DFT results

compound	symmetry	case	theory	remark	result
Mg2Pt5GaB2	P4/mbm, tetragonal	-	r2SCAN meta-GGA	-	quadrupole coupling size (Ga) 8.10 MHz; highest NQR line (Ga) 4.05 MHz; field gradient Vzz (B) -0.63 ×10²¹ V/m²; field gradient's asymmetry (B) 0.24; quadrupole coupling size (B) 0.622 MHz; highest NQR line (B) 0.314 MHz
Sc4RuInGa2	R-3m	neutral Ru vacancy, 32-atom cell, from the pure elements	DFT (PBEsol)	-	defect formation energy 1.36 eV
Sc2Ti3Ge4	P21/c	-	r2SCAN meta-GGA	-	states at the Fermi level per eV per atom of its element (Sc 3d) 0.73; states at the Fermi level per eV per atom of its element (Ti 3d) 1.18; states at the Fermi level per eV per atom of its element (Ge 4s) 0.007; states at the Fermi level per eV per atom of its element (Ge 4p) 0.10
CaYMg17	R3m, rhombohedral	-	r2SCAN meta-GGA	-	bulk modulus 38 GPa
Ba2AgSn7	P-4m2	-	r2SCAN meta-GGA	-	interband ε2 (3 eV) 16; interband ε2 (5 eV) 5.2
Ti2SbTe	P-6m2, hexagonal	-	r2SCAN+rVV10	-	calculated band gap 0.00 eV
Cs2RbK(TeO3)2	P-3m1, trigonal	-	HSE06 hybrid DFT	-	calculated band gap 4.67 eV
BaMgSi	Pnma, orthorhombic	-	HSE06 hybrid DFT	-	lattice thermal conductivity along a at 300 K by the Boltzmann equation in HSE06 2.70 W/(m K); lattice thermal conductivity along b at 300 K by the Boltzmann equation in HSE06 3.29 W/(m K); lattice thermal conductivity along c at 300 K by the Boltzmann equation in HSE06 1.79 W/(m K); free path beyond which half of the heat is carried at 300 K by the Boltzmann equation in HSE06 35.6 nm; mean lattice thermal conductivity with one isotope of each element at 300 K by the Boltzmann equation in HSE06 2.62 W/(m K); share of the heat-carrying phonons' scattering that is by four-phonon collisions at 300 K by the Boltzmann equation in HSE06 7.1 %
Ag2Al5	C2/m, monoclinic	-	r2SCAN meta-GGA	-	shear modulus 40.7 GPa; Young's modulus 107 GPa; Poisson ratio 0.32; density 5.11 g/cm³; hydrostatic bulk modulus 98.2 GPa; universal anisotropy index 0.73
CdSiP2 (cadmium silicon diphosphide)	I-42d, tetragonal	-	DFT (PBEsol)	-	volume 20.8 Å³/atom
Ti3VAl2N2	P-3m1, trigonal	-	N12	doubtful: it includes the strain energy of another functional's geometry	energy of formation -1.05 eV/atom
Ba3AlSb3	Cmce, orthorhombic	-	r2SCAN meta-GGA	-	bulk modulus 33 GPa
LuOI	P4/nmm	-	r2SCAN shifted to the HSE06 gap + spin-orbit coupling	-	refractive index at long wavelengths 2.17; electronic permittivity 4.71; refractive index at 589 nm 2.24; birefringence at long wavelengths 0.136; birefringence at 589 nm 0.156; Abbe number 26
Y3GeO7	C2221	-	r2SCAN meta-GGA	-	hole mass (along a) 1.2 m_e; hole mass (along c) 4.1 m_e; hole mass (along b) 5.1 m_e
Ni2Cu2Ga	C2/m	-	r2SCAN meta-GGA	-	mean Bader basin volume (Ni) 11.5 Å³; mean Bader basin volume (Cu) 11.2 Å³; mean Bader basin volume (Ga) 11.7 Å³
BaGa2Ge2	Cmcm	(010) surface, 10.7 Å film	r2SCAN meta-GGA	-	mean distance to the nearest neighbour 2.707 Å; distance between the film's outermost nuclei 8.629 Å; shortest distance between two atoms 2.474 Å